First-principles data

Crystal  Space group  Case  Method  Remark  Electron band mass [m_0]
monoclinic CdCaC$_{4}$N$_{4}$S$_{4}$  C2  -  GGA-PBEsol  doubtful  1.70
monoclinic NpSr$_{2}$Tl$_{3}$S$_{6}$  C2/m  -  r²SCAN+rVV10  -  12.00
monoclinic BiAcAs$_{2}$  Pm  -  r²SCAN+rVV10  -  0.20
orthorhombic Lu$_{2}$GeO$_{5}$  Pnma  -  r²SCAN  -  0.42
rock-salt AlN  -  -  SCAN+rVV10  -  0.40
monoclinic C$_{13}$H$_{15}$F$_{3}$N$_{2}$OS  P2$_{1}$  -  r²SCAN+rVV10  -  27.00
orthorhombic Sc$_{2}$Se$_{3}$  Fddd  [001] axis strained uniaxially by +3%  GGA-PBEsol  -  0.37
K3La2NdO6  C2/m  -  r²SCAN  -  0.80
rhombohedral AgCaTeBr  R-3m  in the CaAgTeI lattice  rev-vdW-DF2  -  0.26
monoclinic Ta$_{2}$SrO$_{6}$  C2/m  -  GLLB-SC  -  1.40
cubic PbCs$_{4}$Ge$_{3}$Cl$_{12}$  Im-3m  -  r²SCAN+rVV10  -  0.32
tetragonal K$_{2}$SeCl$_{2}$Br$_{4}$  I4/m  -  WC  -  0.55
Mg2Cd2Zn2SeS5  P1  -  GGA-PBEsol  -  0.17
trigonal AgIrRb$_{2}$H$_{6}$  P-3m1  -  r²SCAN  -  0.85
Cr2TiO4  I41/amd  -  r²SCAN+U  -  1.90
BaCu4S3  Pnma  -  r²SCAN  -  0.58